Q: What does DFT (PBEsol) give for Ti3Zn6SiGe2 in C2/m?
A: The unit cell volume (24 atoms) is 341.0 Å³ and the volume per atom is 14.21 Å³.